Calculated properties

Calculations on CdAsP (space group I212121) with HSE06 yield a maximum directional lattice thermal conductivity κ<sub>lat</sub> at T = 300 K (BTE with HSE06 force constants) of 5.70 W/(m·K).